Computed values

AsBeNa (P6̄m2) by PBEsol → unit cell volume (Z = 1) 56.62 Å³, volume per atom 18.87 Å³
Pb5S2Se3 (R-3m) by PBEsol → unit cell volume (hexagonal axes) 834.8 Å³, number of formula units Z 3
cubic O₃Y₂ by PBEsol → unit cell volume 1172 Å³, number of atoms in the cell 80, volume per atom 14.65 Å³
ClI₂Zr (Ama2) by rev-vdW-DF2 → unit cell volume 555.3 Å³, number of formula units Z 4